Simulation summary

Crystal; Symmetry; Functional; Result
orthorhombic PdNiV₄; Cmmm; SevenNet-l3i5 (machine-learned potential); "cell volume 159.4 Å³; number of atoms in the cell 12; volume per atom 13.28 Å³"
Ag2NiCr3Se8; R-3m; r2SCAN meta-GGA; cell volume (hexagonal axes, 42 atoms) 893.3 Å³